Simulation summary

Q: What does r²SCAN+rVV10 with HSE06 band edges give for trirutile ZnSb₂O₆(101) on top of trigonal AlPO₄(10-10)?
A: The Ev(ZnSb₂O₆) - Ev(AlPO₄) is 2.00 eV and the Ec(ZnSb₂O₆) - Ec(AlPO₄) is -3.03 eV.

Task: estimate the r²SCAN+rVV10 with HSE06 band edges result for cubic ZnS(100) with a tetragonal HfH₂(101) overlayer (remark: this method failed a lab check: a barrier's change between two metals on one substrate).
Answer: n-type Schottky barrier height 1.87 eV and p-type Schottky barrier height 1.54 eV

Task: estimate the SevenNet-0 (machine-learned potential) result for tetragonal CsClF [I4/mmm, tetragonal].
Answer: compression modulus 14 GPa

Task: estimate the r²SCANh result for pyrochlore bismuth pyrotitanate.
Answer: formation energy -2.37 eV/atom

Q: What does DFT (r2SCAN) give for orthorhombic Al₂IrCa [Pnma, orthorhombic]?
A: The size of the Al NMR quadrupolar coupling CQ is 16.1 MHz and the frequency of the uppermost Al NQR line is 4.53 MHz.

Q: What does DFT (r2SCAN) give for BaHfRuO6 [P312]?
A: The absolute local spin moment on Ru including SOC is 1.05 μB and the net spin magnetisation including spin-orbit coupling is 1.99 μB per formula unit.

Task: estimate the SCAN+rVV10 result for P replacing As (P_As) in skutterudite iridium triarsenide (1 in 24) (remark: doubtful: it includes the strain energy of another functional's geometry).
Answer: substitutional energy -0.17 eV

Task: estimate the r²SCAN+rVV10 result for triclinic Al₂MgTeSe₃ [P1, triclinic].
Answer: electron band mass 0.39 m0

Q: What does MACE-MPA-0 (machine-learned potential) give for ZnAg3 [Pm-3m]?
A: The volume is 17.1 A^3/atom.

Task: estimate the PET-OMat-S+D3(BJ) (machine-learned potential) result for tetragonal AgLiB₂S₄ [I-4, tetragonal].
Answer: S-wave velocity of the polycrystalline material 2.928 km s⁻¹ and ΘD (elastic) 396.5 K

Task: estimate the r²SCAN+rVV10 with HSE06 band edges result for Pnma SrIn2O4(001) on P63/mmc GaSe(0001), fit 2.
Answer: Ev(SrIn₂O₄) - Ev(GaSe) -1.52 eV and Ec(SrIn₂O₄) - Ec(GaSe) 0.178 eV

Task: estimate the r²SCAN with HSE06 band edges result for a Si-site vacancy (V_Si) in barylite-1O (Be₂BaSi₂O₇) (remark: further charges may be stable).
Answer: transition level ε(-2/-1) measured from the VBM 3.22 eV, transition level ε(-2/-1) measured down from the CBM 4.42 eV, transition level ε(-3/-2) measured from the VBM 4.19 eV, transition level ε(-3/-2) measured down from the CBM 3.44 eV, transition level ε(-4/-3) measured from the VBM 4.28 eV and transition level ε(-4/-3) measured down from the CBM 3.35 eV

Task: estimate the DFT (PBEsol) result for tetragonal nickel(II) telluride (NiTe) [I4/m, tetragonal].
Answer: compression modulus 88 GPa
Measurements on NiTe (P63/mmc) find a bulk modulus of 103 GPa.

Task: estimate the DFT (r2SCAN) result for amorphous Fe60B20P12Co8 (remark: a learned potential made the glass).
Answer: mass density 7.05 g/cm^3

Task: estimate the DFT (r2SCAN) result for monoclinic PuMg₂Ca₂N₄ [C2/m, monoclinic].
Answer: hull distance 29 meV atom⁻¹, energy of cohesion 4.49 eV/atom, ρ 5.22 g/cm^3 and formation enthalpy with spin-orbit coupling -1.176 eV/atom

Task: estimate the PET-OMat-S (machine-learned potential) result for tetragonal GaMoW [I4mm, tetragonal].
Answer: lowest optical phonon frequency at Γ (imaginary shown as negative) 144.4 1/cm